Calculated properties

At the r2SCAN0 level, Heusler-type Mn3Si shows a spin moment of Mn of 4.30 μB. Experiment gives it an ordered moment of 0.2 μB (Heusler type, for Mn, Mn II site, approximate).